DFT results

Formula  Space group  System  Theory  Remark  Result
ordered Hg0.6Cd0.4Te  R3m, rhombohedral  -  r²SCAN+rVV10  -  average volume per atom 34.7 A^3/atom
K4ZnP2  R-3m  holes  r²SCAN + SOC  The undoped crystal's own electrons and holes change the coefficient by 10 μV/K or more up to 10¹⁸ per cm³ at 900 K, and the second set's often at heavier doping and lower temperature too. Those values hang on the gap, and on giving electrons and holes the same relaxation time. r2SCAN usually makes a gap too narrow. HSE06 gives these bands a gap of 1.69 eV  thermoelectric power at 900 K and a carrier density of 1e+18 cm⁻³ 762 uV/K; thermoelectric power at 900 K and a carrier density of 1e+19 cm⁻³ 622 uV/K; thermoelectric power at 900 K and a carrier density of 1e+20 cm⁻³ 424 uV/K; thermoelectric power at 900 K and a carrier density of 1e+21 cm⁻³ 223 uV/K
HP2-S2Si  -  calculated at 300 K  DFT-r2SCAN  -  median heat-carrier MFP 37 nm; median vg (heat carriers) 2.2 km s⁻¹; median relaxation time of heat-carrying phonons 15 ps
BCa2FN2  Pnma, orthorhombic  calculated at 600 K  DFT-r2SCAN  -  lattice thermal conductivity (kL) 2.3 W/m·K; lattice thermal conductivity κl in the absence of isotopic disorder 2.3 W/m·K; κ_lat (grain size 100 nm) 2.1 W/m·K; thermal diffusivity of the lattice 0.87 mm²/s; volumetric heat capacity at constant volume 2.67 MJ/(m³ K); specific-heat-weighted anharmonic phonon linewidth in percent of frequency 4.5
Rb2MgMnF6  P4/mmm  +1% biaxial strain in the (001) plane  HSE06+BSE  not the ground state  lowest direct exciton binding energy 2.027 eV; RI at 589 nm (incl. excitons) 1.469
CuMoNi14  P4/mmm, tetragonal  -  DFT-r2SCAN  -  electronic DOS at the Fermi energy 1.10 per eV per atom
HfIn5Zr6  P2/m, monoclinic  -  DFT-r2SCAN  -  Zr–In nearest-neighbor distance 3.07 angstrom; Hf–Zr nearest-neighbor distance 3.11 angstrom
Cl5ILi4Tl2  I-42m, tetragonal  -  DFT-r2SCAN  -  average volume per atom 25.0 A^3/atom